First-principles data

GaZn4Cu4 (I4/mmm) / r²SCAN / ε″ (interband, 3 eV): 9.6 / ε″ (interband, 5 eV): 6.4
AgPdYLa (Amm2) / r²SCAN / ε″ (interband, 0.5 eV): 71 / ε″ (interband, 0.75 eV): 48 / ε″ (interband, 1 eV): 31 / ε″ (interband, 1.25 eV): 20 / ε″ (interband, 1.5 eV): 13 / ε″ (interband, 2 eV): 13
InAu6 (P4/mmm) / r²SCAN / ε″ (interband, 0.5 eV): 113 / ε″ (interband, 0.75 eV): 71 / ε″ (interband, 1 eV): 45 / ε″ (interband, 1.25 eV): 30 / ε″ (interband, 1.5 eV): 18 / ε″ (interband, 2 eV): 5.9
GaPt2Ca2Ge3 (Cm) / r²SCAN / ε″ (interband, 3 eV): 12 / ε″ (interband, 5 eV): 8.8
La5Ge5Si2 (C2/m) / r²SCAN / ε″ (interband, 0.5 eV): 52 / ε″ (interband, 0.75 eV): 32 / ε″ (interband, 1 eV): 32 / ε″ (interband, 1.25 eV): 25 / ε″ (interband, 1.5 eV): 24 / ε″ (interband, 2 eV): 21
CuRh3Ca2Sb4 (P-4m2) / r²SCAN / ε″ (interband, 3 eV): 6.7 / ε″ (interband, 5 eV): 8.0
SrPtBi3 (Pmn21) / r²SCAN+rVV10 / ε″ (interband, 3 eV): 13 / ε″ (interband, 5 eV): 7.3
GaCuNb (P21/m) / r²SCAN / ε″ (interband, 0.5 eV): 56 / ε″ (interband, 0.75 eV): 40 / ε″ (interband, 1 eV): 28 / ε″ (interband, 1.25 eV): 24 / ε″ (interband, 1.5 eV): 24 / ε″ (interband, 2 eV): 22
CaYCo4 (F-43m) / r²SCAN / ε″ (interband, 0.5 eV): 30 / ε″ (interband, 0.75 eV): 45 / ε″ (interband, 1 eV): 56 / ε″ (interband, 1.25 eV): 47 / ε″ (interband, 1.5 eV): 31 / ε″ (interband, 2 eV): 20
Co6TbGe6 (P6/mmm) / r²SCAN / ε″ (interband, 0.5 eV): 62 / ε″ (interband, 0.75 eV): 57 / ε″ (interband, 1 eV): 39 / ε″ (interband, 1.25 eV): 30 / ε″ (interband, 1.5 eV): 24 / ε″ (interband, 2 eV): 17
Au8PdMg2 (C2/m) / r²SCAN / ε″ (interband, 0.5 eV): 104 / ε″ (interband, 0.75 eV): 57 / ε″ (interband, 1 eV): 33 / ε″ (interband, 1.25 eV): 21 / ε″ (interband, 1.5 eV): 13 / ε″ (interband, 2 eV): 8.1
Al2PdRu (P4/mmm) / r²SCAN / ε″ (interband, 0.5 eV): 8.6 / ε″ (interband, 0.75 eV): 13 / ε″ (interband, 1 eV): 19 / ε″ (interband, 1.25 eV): 15 / ε″ (interband, 1.5 eV): 17 / ε″ (interband, 2 eV): 20
HfSbTe (Immm) / r²SCAN+rVV10 / ε″ (interband, 0.5 eV): 30 / ε″ (interband, 0.75 eV): 23 / ε″ (interband, 1 eV): 17 / ε″ (interband, 1.25 eV): 17 / ε″ (interband, 1.5 eV): 25 / ε″ (interband, 2 eV): 16
PdNiCa2N (P4/mmm) / r²SCAN / ε″ (interband, 0.5 eV): 28 / ε″ (interband, 0.75 eV): 11 / ε″ (interband, 1 eV): 11 / ε″ (interband, 1.25 eV): 12 / ε″ (interband, 1.5 eV): 15 / ε″ (interband, 2 eV): 16
Nb2Ru5GaSi2 (P4/mbm) / r²SCAN / ε″ (interband, 3 eV): 24 / ε″ (interband, 5 eV): 9.4
GaAu2Ag3 (Pmm2) / r²SCAN / ε″ (interband, 0.5 eV): 88 / ε″ (interband, 0.75 eV): 66 / ε″ (interband, 1 eV): 49 / ε″ (interband, 1.25 eV): 28 / ε″ (interband, 1.5 eV): 17 / ε″ (interband, 2 eV): 9.9
Zn11AgCa (C2/m) / r²SCAN / ε″ (interband, 3 eV): 11 / ε″ (interband, 5 eV): 3.5
LaPd4Se2 (P42/mnm) / r²SCAN / ε″ (interband, 0.5 eV): 15 / ε″ (interband, 0.75 eV): 13 / ε″ (interband, 1 eV): 13 / ε″ (interband, 1.25 eV): 21 / ε″ (interband, 1.5 eV): 28 / ε″ (interband, 2 eV): 18
PtMgP (Pmc21) / r²SCAN / ε″ (interband, 3 eV): 13 / ε″ (interband, 5 eV): 8.2
Rh5Hf4Sc (P4/mmm) / r²SCAN / ε″ (interband, 0.5 eV): 48 / ε″ (interband, 0.75 eV): 21 / ε″ (interband, 1 eV): 9.8 / ε″ (interband, 1.25 eV): 9.1 / ε″ (interband, 1.5 eV): 10 / ε″ (interband, 2 eV): 6.4
La2Pd2Sb (P4/mbm) / r²SCAN / ε″ (interband, 0.5 eV): 41 / ε″ (interband, 0.75 eV): 25 / ε″ (interband, 1 eV): 22 / ε″ (interband, 1.25 eV): 28 / ε″ (interband, 1.5 eV): 24 / ε″ (interband, 2 eV): 16
Sc2CrRu3 (P63/mmc) / r²SCAN / ε″ (interband, 3 eV): 19 / ε″ (interband, 5 eV): 9.1
Al6Pd4La (P-6m2) / r²SCAN / ε″ (interband, 3 eV): 10 / ε″ (interband, 5 eV): 7.5
In3CuCa3Ge2 (P-62m) / r²SCAN / ε″ (interband, 0.5 eV): 9.5 / ε″ (interband, 0.75 eV): 9.9 / ε″ (interband, 1 eV): 30 / ε″ (interband, 1.25 eV): 42 / ε″ (interband, 1.5 eV): 32 / ε″ (interband, 2 eV): 35
Ba3Mg4Sn4 (Immm) / r²SCAN / ε″ (interband, 0.5 eV): 3.4 / ε″ (interband, 0.75 eV): 6.1 / ε″ (interband, 1 eV): 7.8 / ε″ (interband, 1.25 eV): 13 / ε″ (interband, 1.5 eV): 17 / ε″ (interband, 2 eV): 26
CuCoGe (P4/nmm) / r²SCAN / ε″ (interband, 3 eV): 11 / ε″ (interband, 5 eV): 7.8
InRh5Y6 (Immm) / r²SCAN / ε″ (interband, 0.5 eV): 66 / ε″ (interband, 0.75 eV): 32 / ε″ (interband, 1 eV): 23 / ε″ (interband, 1.25 eV): 18 / ε″ (interband, 1.5 eV): 13 / ε″ (interband, 2 eV): 8.0
ScMg2HfPd4 (R-3m) / r²SCAN / ε″ (interband, 3 eV): 7.1 / ε″ (interband, 5 eV): 7.7
Mg6In2N (Fm-3m) / r²SCAN / ε″ (interband, 0.5 eV): 107 / ε″ (interband, 0.75 eV): 45 / ε″ (interband, 1 eV): 23 / ε″ (interband, 1.25 eV): 11 / ε″ (interband, 1.5 eV): 13 / ε″ (interband, 2 eV): 19
Mg6ScLa2 (P6/mmm) / r²SCAN / ε″ (interband, 3 eV): 6.9 / ε″ (interband, 5 eV): 5.0
BiZr (Cmcm) / r²SCAN / ε″ (interband, 0.5 eV): 35 / ε″ (interband, 0.75 eV): 29 / ε″ (interband, 1 eV): 24 / ε″ (interband, 1.25 eV): 25 / ε″ (interband, 1.5 eV): 28 / ε″ (interband, 2 eV): 22
PtSc2Si2 (P4/mbm) / r²SCAN / ε″ (interband, 0.5 eV): 34 / ε″ (interband, 0.75 eV): 20 / ε″ (interband, 1 eV): 14 / ε″ (interband, 1.25 eV): 15 / ε″ (interband, 1.5 eV): 15 / ε″ (interband, 2 eV): 17